Computed values

Task: estimate the r2SCAN meta-GGA result for Nb₂W₃Mo₆ [#12].
Answer: states at Fermi level with spin-orbit coupling 0.47 per eV per atom

Task: estimate the r2SCAN meta-GGA result for Pd₂PtAu [#123].
Answer: states at Fermi level with spin-orbit coupling 1.31 per eV per atom